Computed values

In the lab, TiSe2 (P-3m1) shows a density of 5.26 g/cm³ (hexagonal) and a cohesive energy of 4.49 eV per atom (heats of formation). 1T-titanium(IV) selenide (space group P-3m1) was studied in r²SCAN+rVV10, where its density equals 5.16 g/cm³, its energy above competing phases equals -41 meV/atom, its cohesive energy equals 4.73 eV/atom and its states at Fermi level equals 0.17 per eV per atom.
Within MACE-MPA-0 (machine-learned potential), RuIr8 (space group I4/mmm) is found to have an elastic constant C44 of 267.4 GPa, a Poisson's ratio (Hill average) of 0.270, a longitudinal speed of sound in a polycrystal of 5.953 km/s, a transverse speed of sound in a polycrystal of 3.340 km/s and an elastic Debye temperature of 455.7 K.
Within DFT (r2SCAN), Ag2AuZn6 (space group C2/c) is found to have a states at the Fermi level of 0.25 per eV per atom.
As measured, MnFe2O4 (spinel, Fd-3m) has a formation enthalpy of -293.5 kcal/mol, or -1.818 eV/atom (298 K, galvanic cell EMF). Within r²SCAN+U+rVV10, MnFe2O4 (space group P3m1) is found to have a formation energy of -1.71 eV/atom.